Computed values

- Hf$_{3}$ZrSi$_{4}$Se$_{2}$S$_{2}$ [I4mm]: r2SCAN cell volume 428.0 Å³, number of atoms in the cell 24
- zircon-type ScPO4 [I41/amd]: PBEsol cell volume 250.9 Å³, number of formula units Z 4, volume per atom 10.46 Å³
- Li2GeMoO6 [R3]: r²SCAN+rVV10 volume of the unit cell (hexagonal axes) 301.5 Å³, number of formula units Z 3, volume per atom 10.05 Å³
- In$_{5}$AsSb$_{4}$ [R3m]: PET-OMAD-S (machine-learned potential) conventional cell volume (hexagonal axes, 30 atoms) 999.5 Å³
- WZn$_{7}$ [Fm$\bar{3}$m]: PET-OMAD-S (machine-learned potential) conventional cell volume 449.7 Å³, number of atoms in the cell 32
- Cs$_{2}$CuScBr$_{6}$ [P4/mmm]: PBEsol unit-cell volume 304.5 Å³, number of atoms in the cell 10, volume per atom 30.45 Å³
- Bi$_{2}$NiHfO$_{6}$ [P$\bar{1}$]: r²SCAN+U+rVV10 cell volume (Z = 8) 1162 Å³
- TiNbV$_{4}$ [F$\bar{4}$3m]: r2SCAN unit-cell volume 357.0 Å³, number of formula units Z 4, volume per atom 14.87 Å³
- NaLaTcH$_{7}$ [P$\bar{4}$2$_{1}$m]: r2SCAN cell volume 225.0 Å³, number of atoms in the cell 20
- InGa$_{4}$N$_{5}$ [P1]: PBEsol (remark: doubtful: it relaxed to a cell whose proportions differ from the given one's by over 8%) unit-cell volume (10 atoms) 121.0 Å³, volume per atom 12.10 Å³
- Ba$_{6}$Ni$_{5}$O$_{15}$ [R32]: vdW-DF2 volume of the conventional unit cell (hexagonal axes) 1181 Å³, number of formula units Z 3, volume per atom 15.14 Å³
- InGaN$_{2}$ [P3m1]: PW91 unit cell volume 55.84 Å³, number of formula units Z 1
- stannite Cu$_{2}$CdSiTe$_{4}$: PBEsol cell volume 435.6 Å³, number of formula units Z 2
- Sn$_{2}$GeSi [P$\bar{4}$m2]: PBEsol unit cell volume 110.8 Å³, number of atoms in the cell 4
- Zr$_{2}$Te$_{3}$I [P6$_{3}$mc]: r²SCAN+rVV10 volume of the unit cell (Z = 2) 373.6 Å³
- copper indium diselenide [Pna2$_{1}$]: r2SCAN unit cell volume (Z = 4) 393.3 Å³
- CsCl-type TaRu: PBE unit cell volume (2 atoms) 31.99 Å³
- AuRhO$_{2}$ [P6$_{3}$/mmc]: r2SCAN unit cell volume 101.9 Å³, number of atoms in the cell 8
- Sn$_{4}$Ge$_{4}$Se$_{7}$S [P1]: rev-vdW-DF2 unit cell volume 401.9 Å³, number of formula units Z 1
- MgCdHg$_{2}$S$_{4}$ [Cm]: r2SCAN unit cell volume 399.7 Å³, number of formula units Z 2, volume per atom 24.98 Å³
- cubic cesium lead iodide: MACE-MPA-0 (machine-learned potential) volume of the unit cell 263.4 Å³, number of atoms in the cell 5
- K2CaZnF6 [Fm-3m]: PBEsol unit cell volume (40 atoms) 602.2 Å³
- Ga2AlN3 [P3m1]: PBE+SOC cell volume (Z = 1) 68.33 Å³
- Li$_{2}$AuF$_{5}$ [I4/mcm]: r2SCAN unit cell volume 469.8 Å³, number of formula units Z 4